| crystal | symmetry | case | functional | result |
|---|---|---|---|---|
| GaBaSb | P3m1, #156 | at 600 K | r2SCAN+rVV10 | lattice thermal conductivity 2.8 W/(m K); isotopically pure lattice thermal conductivity 2.8 W/(m K); lattice thermal conductivity in 100 nm grains 2.4 W/(m K); lattice thermal diffusivity 2.2 mm²/s; isochoric heat capacity 1.30 MJ/(m³ K); heat capacity weighted anharmonic linewidth percent of frequency 3.0 |
| Ga2CuNi2 | P4/mbm, #127 | - | r²SCAN | electrons per atom (filled shells, Ni 3d) 8.9; band centre from the Fermi level (filled shells, Ni 3d) -2.06 eV; electrons per atom (filled shells, Cu 3d) 9.8; band centre from the Fermi level (filled shells, Cu 3d) -2.92 eV; electrons per atom (filled shells, Ga 4s) 1.2; band centre from the Fermi level (filled shells, Ga 4s) -7.54 eV |
| Pt3Sn(111)/fluorite-type CdF2(110) interface | - | - | r2SCAN+rVV10 with HSE06 band edges | electron barrier 1.24 eV |
| KV3Te3 | P-1 | - | r2SCAN+rVV10 | calculated least direct gap 0.16 eV |
| CdCu2I4 | P-42m, #111 | - | HSE | volume 34.4 Å³/atom |
| Mn5GeB2 | I4/mcm, #140 | - | r²SCAN | bulk modulus 127 GPa |
| cubic KZnF3(110) with an orthorhombic LaScO3(100) overlayer | - | - | r2SCAN+rVV10 | work of separation 2.15 J/m²; shortest distance across 1.94 Å; interface dipole -0.557 eV |
| ordered Mg0.4Cd0.6S | R-3m, #166 | +1% biaxial strain in the (10-10) plane | GGA-PBEsol | energy relative to the unstrained cell 1.730 meV/atom; mean in-plane stress, positive in tension 1.454 GPa |
| Co7U4B6 | Im-3m, #229 | - | r²SCAN | formation energy -0.17 eV/atom |
| RhSrBr6 | R-3m, #166 | - | GGA-PBEsol | net magnetic moment 0.12 μB/atom |
| SbP2O6 | Cmcm, #63 | - | r²SCAN | field gradient Vzz (Sb) -65.6 ×10²¹ V/m²; field gradient's asymmetry (Sb) 0.24; quadrupole coupling size (Sb) 862 MHz; highest NQR line (Sb) 256 MHz; field gradient Vzz (P) -7.05 ×10²¹ V/m²; field gradient's asymmetry (P) 0.26 |
| MgSb4O11 | C2, #5 | - | r²SCAN | net magnetic moment 0.00 μB/atom |